Computed values

Crystal; Symmetry; System; Method; Remark; (+1/0) donor level above the valence band [eV]; (+1/0) donor level below the conduction band [eV]
rhombohedral Ba3Lu4O9 (barium lutetium oxide); R32, rhombohedral; zirconium-for-lutetium substitution (Zr(Lu)); DD-RSH-CAM; The perfect crystal gains by a distortion that a defect or a carrier set off in another calculation, so it is probably unstable at 0 K, and these numbers are for the undistorted form; 5.16; 0.83
orthorhombic inverse perovskite Sr3SiO; -; lanthanum-for-strontium substitution (La(Sr)), Wyckoff 4c, x = 0.01, y = 0.25, z = 0.06; r2SCAN+rVV10 with HSE06 band edges; -; 0.70; 0.01